Simulation summary

* SrRh6Sn3Si (P-6m2): r2SCAN energy above hull 0.0 meV/atom, cohesive energy 5.08 eV/atom, states at Fermi level 0.53 per eV per atom, unenhanced Sommerfeld coefficient 13.8 mJ/(mol K²), density 9.42 g/cm³, formation energy with spin-orbit coupling -0.635 eV/atom
* TiVC (P3m1): r2SCAN energy above hull 97 meV/atom, cohesive energy 6.26 eV/atom, states at Fermi level 0.62 per eV per atom, unenhanced Sommerfeld coefficient 4.38 mJ/(mol K²), density 5.17 g/cm³